Calculated properties

r2SCAN meta-GGA run on Y2Cr2C3 (space group C2/m), (100) face, outermost layer half a plane of C, subsurface Y finished: specific surface energy = 1.98 J/m2
r2SCAN meta-GGA run on Pt2CuIn (space group P4/mmm), (111) face finished: specific surface energy = 1.34 J/m2
r2SCAN meta-GGA run on Sc2NiCu (space group P2_1/m), (10-2) face, non-spin-polarized finished: specific surface energy = 1.52 J/m2
r2SCAN+rVV10 run on CsRbCdSnTe4 (space group Fdd2), (013) face finished: specific surface energy = 0.22 J/m2
r2SCAN meta-GGA run on CaAcGe3 (space group Cmcm), (131) face finished: specific surface energy = 0.69 J/m2
r2SCAN meta-GGA run on pyrochlore Lu2Ti2O7 (space group Fd-3m), (111) face (remark: may be polar) finished: specific surface energy = 1.54 J/m2
r2SCAN meta-GGA run on BaSrCuO3 (space group C2/m), (001) face, outermost layer Ba, subsurface O (remark: The ionisation energy lies outside the usual range, so it may be wrong) finished: specific surface energy = 0.95 J/m2
r2SCAN meta-GGA run on Ti2Si (space group I4/mcm), (001) face finished: specific surface energy = 2.41 J/m2